Simulation summary

Gd3RbTl2S6 [C2/m] by LDA (remark: doubtful: it includes the strain energy of another functional's geometry) -> ΔH_mix relative to GdTlS2 (R-3m) and GdRbS2 (R-3m) -3.329 meV per atom